DFT results

| Crystal | Symmetry | System | Method | Remark | Result |
|---|---|---|---|---|---|
| ZrPtNi<sub>4</sub> | F-43m | P = 2.5 GPa | DFT-PBEsol | without LO-TO splitting | highest Γ-point phonon frequency 395 cm-1 |
| Zr<sub>2</sub>Ti<sub>2</sub>CrN<sub>5</sub>(1 1 0) surface | I4mm | 8.7 Å thin film | MS-B86bl | not the ground state | calculated band gap E<sub>g</sub> 0.00 eV |
| InTa<sub>3</sub>O<sub>9</sub> | Pnma | - | r2SCAN shifted to the HSE06 gap | - | photon energy at which the direct absorption coefficient reaches 1 μm⁻¹ 4.28 eV; calculated blueshift of the absorption onset from the bandgap 0.44 eV; photon energy at which the direct absorption coefficient reaches 10 μm⁻¹ 4.94 eV; optical absorption coefficient for vertical transitions at a wavelength of 589 nm 0.00 per μm; maximum theoretical PV efficiency for a 0.5-micrometer-thick absorber (direct absorption only) 0.0 % |
| Ba<sub>2</sub>MgO<sub>2</sub>Cl<sub>2</sub> | I4/mmm | - | DFT-r2SCAN | - | distance between the nearest magnesium and oxygen atoms 2.12 Å; distance between the nearest barium and oxygen atoms 2.74 Å; distance between the nearest magnesium and chlorine atoms 2.82 Å |
| Ca2AgSn2 | C2/m | - | DFT-r2SCAN | - | plasma frequency ω<sub>p</sub> 3.17 eV; root-mean-square Fermi velocity 5.67 ×10⁵ m/s; ρλ 28.8 ×10⁻¹⁶ Ω m²; plasma frequency along the direction where it is lowest 2.56 eV; max. plasma freq. 3.83 eV; electrical resistivity times electron mean free path (ρ·λ) for transport along the best axis 20.3 ×10⁻¹⁶ Ω m² |
| Ca<sub>6</sub>La<sub>5</sub>AuGa<sub>18</sub>O<sub>6</sub>S<sub>36</sub> | P1 | - | DFT-HSE06 | - | formation energy per atom -1.50 eV/atom |
| Ir<sub>5</sub>In<sub>7</sub> | I4mm | - | DFT-r2SCAN | - | reflectivity at 450 nm 47 %; reflectivity at 550 nm 51 %; reflectivity at 633 nm 56 %; reflectivity at 650 nm 58 % |
| TlLa16Ir15O48 | P-1 | - | r2SCANh | - | calculated band gap E<sub>g</sub> 1.94 eV |